- trigonal NbReS4 in P-3m1: PBE+D3(BJ) magnetic moment 0.40 μB per formula unit
- KTeS3 in P-1: r2SCAN magnetic moment 0.00 μB per formula unit
- rhombohedral La4PtCu2Si3HCl in R3m: r2SCAN magnetic moment 0.00 μB per formula unit
- orthorhombic Mn6Al5Ge in Cmmm: r2SCAN (remark: another spin order may be lower) magnetic moment 16.46 μB per formula unit
- monoclinic NbFe2Te3 in P21/m: HSEsol magnetic moment 4.89 μB per formula unit
- monoclinic Li5Ni5Sn2O12 in C2: r2SCAN+U magnetic moment 0.00 μB per formula unit
- tetragonal Ni8Te in I4/mmm: LDA magnetic moment 1.25 μB per formula unit
- tetragonal Rb2SnTe5 in I4/mcm: r2SCAN+rVV10 magnetic moment 0.00 μB per formula unit